{"formula": "a-Al₂O₃", "xc": "r²SCAN+rVV10", "remark": "a learned potential made the glass; this method failed its lab check; its conductivities tend to be low", "κAF at room temperature [W m⁻¹ K⁻¹]": 1.55, "α(300 K) [mm²/s]": 0.631}
{"formula": "Ca₂RhCu", "sg": "P2₁/m, #11", "xc": "r2SCAN meta-GGA", "closest Rh–Cu contact distance [Å]": 2.45, "closest Ca–Cu contact distance [Å]": 2.94}
{"formula": "Ag₂BO₂F", "sg": "Cmcm, #63", "case": "holes", "xc": "r²SCAN with spin–orbit coupling", "absolute Seebeck coefficient S(T = 900 K) at doping level N = 1e+18 cm⁻³ [μV/K]": 773, "absolute Seebeck coefficient S(T = 900 K) at doping level N = 1e+19 cm⁻³ [μV/K]": 577, "absolute Seebeck coefficient S(T = 900 K) at doping level N = 1e+20 cm⁻³ [μV/K]": 378, "absolute Seebeck coefficient S(T = 900 K) at doping level N = 1e+21 cm⁻³ [μV/K]": 179}
{"formula": "CsGdSe₂", "sg": "R3̄m, #166", "xc": "r²SCAN+rVV10", "formation energy from the elements [eV atom⁻¹]": -2.01}